ordered W0.75Mo0.25Te0.5Se1.5 [No. 187], T/K = 300; r2SCAN+rVV10; κL 29 W m⁻¹ K⁻¹; monoisotopic lattice thermal conductivity 31 W m⁻¹ K⁻¹; lattice thermal conductivity including grain-boundary scattering (100 nm grains) 13 W m⁻¹ K⁻¹; lattice thermal diffusivity 17 mm²/s; constant-volume heat capacity 1.77 MJ/(m³ K); heat-capacity-weighted relative anharmonic linewidth (% of phonon frequency) 0.27
MnCO3 [P2/c], spins parallel; HSE06; magnetization M 1.0 μ_B/atom
wurtzite AlSb [No. 186]; r²SCAN; density 4.191 g/cm³; nearest-neighbor distance averaged over all atoms 2.672 Å; a 4.354 Å; lattice constant c 7.178 Å; minimum nearest-neighbour distance for Al 2.672 Å; vs experiment: AlSb (F-43m): density 4.26 g/cm³ (300 K)
Zr9Pd11 [I4/m]; r²SCAN; ħω_p 2.33 eV; rms band velocity at the Fermi level 2.32 ×10⁵ m/s; figure of merit ρ0λ 22.3 ×10⁻¹⁶ Ω m²; smallest intraband plasma frequency 2.28 eV; ħω_p (max) 2.36 eV; best-axis ρλ 21.9 ×10⁻¹⁶ Ω m²
BaZrAs2O8 [No. 147]; r²SCAN; average volume per atom 16 A^3/atom
Sr3ZnSb2O9 [No. 164]; r²SCAN; K/μ 1.92; longitudinal elastic wave velocity (vl) 6.43 km/s; shear wave velocity 3.57 km/s; Debye velocity 3.97 km/s; ΘD 505 K; minimum phonon thermal conductivity 1.4 W m⁻¹ K⁻¹
Au4SnSb3 [No. 44]; r²SCAN; free-carrier plasma energy without interband screening 5.53 eV; smallest principal Drude plasma energy ħω_p 5.37 eV; first (lowest) plasmon energy 12.55 eV; −ε1/ε2 at 633 nm 0.84; solar energy absorption of an opaque layer 24 %; daylight transmittance of a 10 nm film 22 %
ordered Ga0.25Al0.75P0.75Sb0.25 [No. 8], external pressure of 2 GPa; PET-OMat-S (machine-learned potential); lowest ω_opt(Γ) (< 0 if imaginary) 56.46 1/cm
MgPaSbO6 [P-31c]; r²SCAN; electron effective mass for density of states calculations 5.2 m₀; conduction band effective density of states Nc at 300 K 3e+20 cm^-3; energy separation to the next conduction band 0.03 eV; mh* 2.1 m₀; density of states effective mass of holes 8.1 m₀; valence band effective density of states Nv at 300 K 5.8e+20 cm^-3
Co2CrIn [No. 225]; r²SCAN; dNN(Co–Cr) 2.61 Å; dNN(Co–In) 2.61 Å
AlAs; r2SCAN+rVV10; magnetization M 0.0 μ_B/atom
SnI2 [No. 12], substitutional S impurity at the I site (S(I)) (site 2 of 3), 1/18 substitution; rVV10; a 14.19 Å; lattice constant b 4.479 Å; lattice constant c 10.83 Å; ⟨dNN⟩ (dopant site, 2-fold coordination) 2.583 Å; lattice volume change on a per-atom basis -3.186 %
Hf3Cu2Ge3 [No. 63]; r²SCAN; lightness (L*) 76; CIE a* -1; color parameter b* 2; chroma (C*ab) 2
Sr2FeUO6 [P21/c], (10-1) surface, ending in O over O, from the bulk band edges; HSE06; E_vac − E_CBM 3.0 eV
Ba2N2F [No. 15]; r²SCAN; RMS atomic displacement (F, a axis, 298 K) 0.136 Å; r.m.s. amplitude of vibration of fluorine parallel to the b axis at 298 K 0.159 Å; rms displacement of F along c at 298 K 0.145 Å
SnPt3Se8 [No. 164], substitutional As impurity at the Se site (As(Se)) (site 1 of 4), 1/32 substitution; rVV10; D(E) averaged from about 0.4 eV below to about 0.4 eV above EF 0.245 states/eV per atom
Ti3Mn2Fe [No. 123], -1.5% (001) biaxial strain; PBEsol+DMFT; largest local d moment surviving at long times in the paramagnet 0.386 μB; maximum instantaneous local moment of a d shell 1.918 μB; quasi-particle mass in units of the bare band mass 1.350
Sc2Mo3O12 [No. 60], H interstitial (H(i)); DD-RSH-CAM; ε(+/0) − Ev 5.22 eV; Ec − ε(+/0) 2.17 eV; ε(0/−) − Ev 7.26 eV; Ec − ε(0/−) 0.13 eV
NdOCl(001) on top of ZnTe(100); r2SCAN+rVV10; work of separation W_sep 0.20 J/m2; shortest nearest-neighbor distance across the interface 2.92 Å; dipole potential step across the interface -0.38 eV
Ru2NiAl4 [No. 166]; MACE-MPA-0 (machine-learned potential); VRH shear modulus G 72.23 GPa; VRH-averaged elastic modulus E 188.8 GPa; stiffness matrix element C11 278.0 GPa; stiffness matrix element C12 112.1 GPa; stiffness matrix element C13 113.9 GPa; stiffness matrix element C33 232.9 GPa
Zr5Sn3O [No. 193], spin-restricted; r²SCAN; bulk modulus 130 GPa
InSe2O5F [C2221]; r²SCAN; energy above the convex hull 0.0 meV atom⁻¹; cohesive energy Ec 3.79 eV/atom; density 4.64 g/cm³
sinoite (Si2ON2), substitutional Zr impurity at the Si site (Zr(Si)); r2SCAN with HSE06 band edges; ε(+/0) − Ev 0.52 eV; Ec − ε(+/0) 6.08 eV; ε(0/2−) − Ev 5.46 eV; Ec − ε(0/2−) 1.15 eV
α-Al2O3, substitutional F impurity at the O site paired with a substitutional Zn impurity at the Al site (F(O)–Zn(Al)); r²SCAN; E(d = 3.22 Å) − E(nearest pair) for q = 0 (lowest found) 0.46 eV; E(d = 3.43 Å) − E(nearest pair) for q = 0 (lowest found) 0.49 eV; E(d = 3.56 Å) − E(nearest pair) for q = 0 (lowest found) 0.48 eV; E(d = 3.86 Å) − E(nearest pair) for q = 0 (lowest found) 0.34 eV; E(d = 4.16 Å) − E(nearest pair) for q = 0 (lowest found) 0.32 eV; E(d = 4.33 Å) − E(nearest pair) for q = 0 (lowest found) 0.44 eV
CoAuIn3 [P3m1], at 9 GPa; v2-sregTM; D(E) averaged from about 0.2 eV below to about 0.2 eV above EF 0.324 states/eV per atom
C17H17NO4Zn [No. 5], N vacancy (V(N)); r2SCAN+rVV10 with HSE06 band edges; no. of unpaired e⁻ (charge +1) 0.00; no. of unpaired e⁻ (charge 0) 1; no. of unpaired e⁻ (charge -1) 0.00
spinel CdSc2Se4, Se-on-Cd antisite defect (Se(Cd)), defect formation energy minimized over growth conditions; r2SCAN+rVV10 with HSE06 band edges (remark: further charges may be stable); energy of formation for net charge +2 with the electron chemical potential at the VBM 0.79 eV; energy of formation for net charge +1 with the electron chemical potential at the VBM 0.96 eV; energy of formation for net charge 0 with the electron chemical potential at the VBM 1.18 eV
Y6Bi5Se [No. 12]; r2SCAN+rVV10; width of the energy range where the principal components of Re ε differ in sign 0.00 eV; average interband ε₂ between 800 and 2500 nm 4.3
ScAl2BN4 [R3m]; mTASK; theoretical lowest direct bandgap 4.325 eV
BiCoRhO6 [P312]; r2SCAN+U; Bi 6s orbital occupancy per atom 1.5; band center ε_6s − EF of occupied Bi states -9.06 eV; Bi 6p orbital occupancy per atom 1.1; band center ε_6p − EF of occupied Bi states -5.03 eV; Co 3d orbital occupancy per atom 7.1; band center ε_3d − EF of occupied Co states -2.79 eV
YRu2Ga3 [No. 191]; HSE06; D(E) averaged from about 0.2 eV below to about 0.2 eV above EF 0.801 states/eV per atom
Cu2MgCr4S8 [No. 166], T/K = 600; r²SCAN; 3rd-order/2nd-order force ratio in percent for thermal displacements with classical statistics 23; percentage share of four-phonon interactions in the scattering of heat-conducting phonons 26; percentage of lattice thermal conductivity from wave-like tunnelling 31